First-principles data

At the the RPA on the spins' coupling (on r2SCAN+U's orbitals) level, Cr(NH3)4O(OH)·2H2O (space group Cm) shows an E_AFM − EFM (RPA) of -128 meV per magnetic atom and an exchange coupling J through a single anion (RPA) of -63.8 meV.